DFT results

8H-SiC, C(i)
functional: the study of a defect in DD-RSH-CAM (with r2SCAN's lattice and size correction)
min(E_T − E_V, E_C − E_T) for the deepest defect level in DD-RSH-CAM: 1.19 eV